| Crystal | Space group | Method | Remark | Result |
|---|---|---|---|---|
| SmRhBi intermetallic | Pnma, no. 62 | DFT (r2SCAN) | - | cell volume V 278.5 Å³; number of formula units Z 4 |
| Cs2BiCu3S4 (cesium bismuth copper sulfide) | P213, no. 198 | r2SCANh | - | volume of the unit cell 1229 Å³; number of atoms in the cell 40 |
| BaFe2Se3 (barium iron selenide) | Pnma, no. 62 | r2SCAN0 | - | volume of the unit cell 650.4 Å³; number of atoms in the cell 24 |
| TiNbAl6 intermetallic | P4/mmm, no. 123 | DFT-PBEsol | - | conventional cell volume 124.9 Å³; number of formula units Z 1 |
| (H3O)HPCl3 | P1 | r2SCAN+D4 | - | cell volume (9 atoms) 158.0 Å³; volume per atom 17.56 Å³ |
| MnIr8 intermetallic | I4/mmm, no. 139 | DFT (r2SCAN) | - | conventional cell volume 253.4 Å³; number of formula units Z 2 |
| V4Mo2C5 | C2/m | DFT (r2SCAN) | - | volume of the conventional unit cell (22 atoms) 226.2 Å³ |
| BaCu2GeSe4 | I222, no. 23 | DFT (r2SCAN) | - | unit cell volume (16 atoms) 418.3 Å³ |
| Al4As3Ga2N3 | P3m1, no. 156 | DFT-PBEsol | - | volume of the unit cell 193.7 Å³; number of atoms in the cell 12; volume per atom 16.15 Å³ |
| Rb2LiCrBr6 (rubidium lithium chromium bromide) | P-3m1, no. 164 | DFT-PBEsol | - | conventional cell volume 291.4 Å³; number of atoms in the cell 10 |
| Zr5TiSn2 intermetallic | I4/mmm, no. 139 | hybrid DFT (HSE06) | - | cell volume (16 atoms) 343.9 Å³; volume per atom 21.50 Å³ |
| tetragonal silicon disulfide | - | PET-MAD-S 1.6 (machine-learned potential) | - | unit cell volume (Z = 4) 268.3 Å³ |
| C7H9N | Fdd2 | PET-OMAD-S+D3(BJ) (machine-learned potential) | - | unit-cell volume (Z = 8) 1181 Å³ |
| MgHg2ZnTe4 (magnesium mercury zinc telluride) | Pmm2, no. 25 | DFT (r2SCAN) | doubtful: two programs disagree under PBEsol | unit cell volume (8 atoms) 265.7 Å³ |
| SSeSn | C2/m, no. 12 | PBE+D3(BJ) | - | volume of the conventional unit cell (12 atoms) 287.7 Å³ |
| GeSbSc | P4/nmm, no. 129 | PET-OMAD-S (machine-learned potential) | - | volume of the conventional unit cell 124.7 Å³; number of atoms in the cell 6 |
| rock-salt calcium selenide | - | MS2 | - | volume of the conventional unit cell (Z = 4) 208.3 Å³ |
| LiAsO2 | C2/c | DFT (r2SCAN) | - | conventional cell volume (32 atoms) 423.4 Å³ |
| Zn5S2Se2Te | R3m | hybrid DFT (HSE06) | - | unit-cell volume (hexagonal axes) 688.5 Å³; number of atoms in the cell 30; volume per atom 22.95 Å³ |
| CN4Zr5 | I4/m, no. 87 | DFT (r2SCAN) | doubtful | conventional cell volume 245.5 Å³; number of atoms in the cell 20 |
| CsKGa2Br8 (cesium potassium gallium bromide) | R-3, no. 148 | r2SCAN+rVV10 | - | unit cell volume (hexagonal axes) 1258 Å³; number of formula units Z 3; volume per atom 34.94 Å³ |
| PtCuO2 | R-3m | DFT (r2SCAN) | - | volume of the unit cell (hexagonal axes, 12 atoms) 132.3 Å³ |
| Ti3Zn2CuGa6 intermetallic | C2/m, no. 12 | DFT (r2SCAN) | - | unit-cell volume (Z = 2) 351.3 Å³ |
| TiTaMnRh | P4mm | DFT (r2SCAN) | - | unit cell volume (4 atoms) 57.56 Å³ |